Simulation summary

Compound; Space group; System; Functional; Result
scheelite-type ScVO4; -; native Sc interstitial (Sc_i); r²SCAN with HSE06 band edges; "transition level ε(3+/2+) measured from the VBM 2.00 eV; transition level ε(3+/2+) measured down from the CBM 1.98 eV; transition level ε(2+/+) measured from the VBM 2.78 eV; transition level ε(2+/+) measured down from the CBM 1.20 eV; transition level ε(+/0) measured from the VBM 2.83 eV; transition level ε(+/0) measured down from the CBM 1.15 eV"
ordered In0.5Al0.5As; R3m; As-site vacancy (VAs), site 3a at 0 0 0.62; DD-RSH-CAM; "transition level ε(+/0) measured from the VBM 0.74 eV; transition level ε(+/0) measured down from the CBM 0.78 eV; transition level ε(0/-) measured from the VBM 0.93 eV; transition level ε(0/-) measured down from the CBM 0.59 eV"